Calculated properties

TaRhCo4 (space group F-43m) by PBEsol+DMFT => electronic specific heat coefficient 68.46 mJ/(mol K²)
Sn6As2Te3Se (space group C2/m) by r2SCAN+rVV10 => energy above the ground-state hull 41 meV/atom, cohesive energy Ec 3.31 eV/atom, DOS at the Fermi level 0.43 per eV per atom, Sommerfeld parameter γ from the bare DOS at EF 12.1 mJ/(mol K²), theoretical density 6.61 g/cc, formation enthalpy with spin-orbit coupling -0.203 eV/atom
scandium orthoaluminate perovskite (ScAlO3) by harmonic phonons in HSE06 (as a correction to r2SCAN's) => vibrational contribution to the entropy at T = 298 K at the HSE06 level 66.5 J/(mol K), heat capacity at 298 K in the harmonic approximation (HSE06) 86.5 J/(mol K), HSE06 ratio of the top to the bottom of the first phonon gap (1 if gapless) 1, HSE06 highest zone-center phonon frequency without the non-analytical correction 732 cm^-1, HSE06 most negative phonon frequency (0 if no imaginary modes) 0 cm^-1, lowest HSE06 optical phonon frequency at Γ (negative if imaginary) 147 cm^-1
PdPtAl (space group P63/mmc) by DFT-r2SCAN => energy above the ground-state hull 91 meV/atom, cohesive energy Ec 5.27 eV/atom, DOS at the Fermi level 0.22 per eV per atom, Sommerfeld parameter γ from the bare DOS at EF 1.53 mJ/(mol K²), theoretical density 12.53 g/cc, formation enthalpy with spin-orbit coupling -0.788 eV/atom
silver platinum selenide Ag4PtSe3 (space group P-3) by PET-MAD, harmonic, on a structure that the potential relaxed and DFT didn't => edge ratio ν_high/ν_low of the lowest-lying vibrational band gap predicted by an ML potential (1 for a gapless spectrum) 1, EZP (ML potential) 22.6 meV/atom, vibrational contribution to the entropy at T = 298 K (ML potential) 335.2 J/(mol K)
orthorhombic lithium magnesium nitride (LiMgN) by DFT-r2SCAN => CV at 50 K 2.4 J/(mol K), CV at 100 K 13.8 J/(mol K), CV at 200 K 39.3 J/(mol K), CV at 298 K 54.3 J/(mol K), CV at 600 K 68.7 J/(mol K), CV at 1000 K 72.6 J/(mol K)
LaMgPt intermetallic (space group Pnma) by DFT-r2SCAN => energy above the ground-state hull 0.0 meV/atom, cohesive energy Ec 4.73 eV/atom, DOS at the Fermi level 0.64 per eV per atom, Sommerfeld parameter γ from the bare DOS at EF 4.53 mJ/(mol K²), theoretical density 8.48 g/cc, formation enthalpy with spin-orbit coupling -0.939 eV/atom
magnesium aluminum oxide Mg3Al14O24 (space group Cm) by DFT-r2SCAN => CV at 50 K 20 J/(mol K), CV at 100 K 135 J/(mol K), CV at 200 K 447 J/(mol K), CV at 298 K 660 J/(mol K), CV at 600 K 902 J/(mol K), CV at 1000 K 976 J/(mol K)